Calculated properties

- L21 MnCo₂Sn, +1.5% biaxial strain in the (001) plane: PET-OMat-S (machine-learned potential) min. optical phonon freq. at Γ (imag. as negative) 192.7 cm-1